Computed values

monoclinic Sr2RhAu (P2_1/m, no. 11)
functional: r2SCAN
stiffness coefficient c46: -0.3 GPa

rhombohedral Au4GeP10 (R3m, no. 160)
functional: r2SCAN
EFG tensor eigenvalue Vzz for Ge: -4.17 ×10²¹ V/m²
Ge quadrupolar asymmetry parameter ηQ: 0.00
Ge quadrupolar coupling constant CQ (absolute value): 19.8 MHz
Ge NQR frequency ν_NQR (highest line): 3.30 MHz

HoNi4P2 (P42/mnm)
functional: r2SCAN
pressure coefficient of the highest-frequency mode: 4.1 cm-1/GPa
mode Grüneisen parameter γ of the highest optical phonon: 2.06
minimum phonon Gruneisen parameter with a low-frequency cutoff of 50 cm-1: 1.34
B: 185 GPa

PtIrTe3 (R-3m)
functional: r2SCAN+rVV10
density of states at the Fermi level: 0.53 per eV per atom